* Ba1 Li2 P2 (I4/mmm, #139): DFT (r2SCAN) total magnetic moment 0.00 μB/formula unit
* VNiGa2 (P4/mmm): DFT (r2SCAN) total spin moment 0.00 μB/formula unit
* Ba1 La2 Ni9 (R3̄m, #166): DFT (r2SCAN) total magnetic moment 1.55 μB per formula unit
* Zn3HfO5 (Pca21): DFT (r2SCAN) net magnetic moment 0.00 μB/formula unit
* Cr1 N3 Nb1 Ti1 (P3m1, #156): TPSS (remark: another spin order may be lower) net moment 2.29 μB/formula unit
* Ba2EuS6 (C2): DFT (r2SCAN) (remark: the magnetic order is undecided) total spin moment 7.00 μB per formula unit
* K2BaBeI6 (Cmc21): DFT (r2SCAN) net moment per formula unit 0.00 μB
* Mo4 Re1 S9 Te1 (Cm, #8): DFT (LDA) total magnetic moment per formula unit 0.00 μB
* As2 Fe2 Mn3 S1 (I4/mmm, #139): DFT (r2SCAN) magnetic moment 0.99 μB/formula unit
* Pb1 W3 (P2₁/m, #11): DFT (r2SCAN) total spin moment 0.00 μB per formula unit
* Br2 Fe2 O5 Sr3 (I4/mmm, #139): DFT (r2SCAN) (remark: other calculations of this phase find no net moment) magnetic moment 9.21 μB per formula unit
* Np1 O4 Tl1 (P2₁/c, #14): DFT (r2SCAN) total magnetic moment per formula unit 0.00 μ_B
* Na2 O3 Sn2 (C2, #5): DFT (r2SCAN) net magnetic moment 0.00 μB/formula unit
* Ga3 La3 Pt8 (C2/m, #12): r2SCAN+rVV10 total magnetic moment per formula unit 0.00 μ_B
* 3R-CuRhO₂: DFT (r2SCAN) total spin moment 0.00 μB per formula unit
* Ga1 Si1 Zr1 (Cmcm, #63): DFT (r2SCAN) magnetic moment 0.00 μB per formula unit
* Mo2 Re1 S8 Ta1 (P3m1, #156): PBE+D3(BJ) net moment 0.44 μB/formula unit
* Al3 Gd6 Zn1 (Cmm2, #35): DFT (PBE) net magnetic moment 46.86 μB/formula unit
* C₆H₁₆Cu₂F₄N₂O₆P₂ (P2₁/c, #14): r2SCAN+rVV10 net moment 1.00 μB/formula unit
* B2 O6 Zn1 Zr1 (R3̄, #148): hybrid DFT (HSE06) total magnetic moment 0.00 μB per formula unit
* I6 Pd1 Te2 (P1̄, #2): r2SCAN+rVV10 total spin moment 0.00 μB/formula unit
* Ba1 Ge1 O2 (Cmcm, #63): DFT (r2SCAN) net moment per formula unit 0.00 μB
* C2 Ge2 Mn3 Mo1 (P3m1, #156): DFT (r2SCAN) (remark: another spin order may be lower) magnetic moment 6.12 μB/formula unit
* Co1 Zn5 (P6̄2m, #189): DFT (r2SCAN) magnetic moment 0.00 μB/formula unit
* Cr4 Se1 Te3 (P4mm, #99): rev-vdW-DF2 (remark: not the ground state) magnetic moment per formula unit 1.27 μB
* LaGaGeO5 (P-1): DFT (r2SCAN) net magnetic moment 0.00 μB per formula unit
* Ni2 Pt1 (I4₁/amd, #141): hybrid DFT (HSE06) net magnetic moment 2.26 μB per formula unit
* Ag1 Sb3 Sc2 Zr3 (P6₃/mcm, #193): DFT (PBE) total spin moment 0.00 μB/formula unit
* Mg1 Mn1 O3 Sr1 (Imm2, #44): r2SCAN+U total magnetic moment per formula unit 0.00 μB
* B2 Be1 C2 Mg2 Si1 (P3m1, #156): DFT (r2SCAN) net magnetic moment 0.00 μB per formula unit
* K1 O8 Ru2 (C2/m, #12): DFT (r2SCAN) net moment 1.00 μB/formula unit
* Li2 O6 Sn1 Te1 (Pnn2, #34): r2SCAN+rVV10 net moment 0.00 μB/formula unit